Calculated properties

CrInMgS4 (Imma, no. 74) was studied in derived from Berry phases for the Born charges (r2SCAN), where its average Born effective charge of In equals 3.29 e.